Calculations on PbZn(SO4)2 (R-3) with r²SCAN yield a calculated band gap of 4.89 eV.

Calculations on electrons in barium iodate (C2/c) with r²SCAN+SOC yield a Seebeck coefficient at 300 K (doping 1e+18 per cm³) of -609 μV/K, a Seebeck coefficient at 300 K (doping 1e+19 per cm³) of -412 μV/K, a Seebeck coefficient at 300 K (doping 1e+20 per cm³) of -222 μV/K and a Seebeck coefficient at 300 K (doping 1e+21 per cm³) of -65 μV/K.

With r²SCAN, we obtain for Hf2Zr3Ni2 (C2/m) a plasma frequency of 2.67 eV, a rms Fermi velocity of 2.36 ×10⁵ m/s, a resistivity times mean free path of 17.4 ×10⁻¹⁶ Ω m², a lowest plasma frequency of 2.38 eV, a highest plasma frequency of 2.98 eV and a resistivity times mean free path along best axis of 15.2 ×10⁻¹⁶ Ω m².

Calculations on Ti4ON (P-3m1) with r²SCAN yield a net magnetic moment of 0.00 μB per atom.

Calculations on NiAgCu2 (I-4m2) with MACE-MPA-0 (machine-learned potential) yield a lowest optical phonon at the zone centre (negative if imaginary) of 121.5 cm⁻¹.

With r²SCAN+rVV10, we obtain for C16H26B2N2O8 (P1) an electron density of states mass of 15 m_e, an effective density of conduction states at 300 K of 1.5e+21 per cm³, a distance to the next conduction band of 0.69 eV, a hole mass of 16 m_e, a hole density of states mass of 11 m_e and an effective density of valence states at 300 K of 9.2e+20 per cm³.

With r²SCAN, we obtain for AgAuZn2 (Cm) a plasma frequency of 8.25 eV, a rms Fermi velocity of 13.4 ×10⁵ m/s, a resistivity times mean free path of 9.91 ×10⁻¹⁶ Ω m², a lowest plasma frequency of 7.59 eV, a highest plasma frequency of 8.61 eV and a resistivity times mean free path along best axis of 9.32 ×10⁻¹⁶ Ω m².

With r²SCAN, we obtain for ScHf5Nb2Mn11 (Pm) a formation energy of -0.12 eV per atom.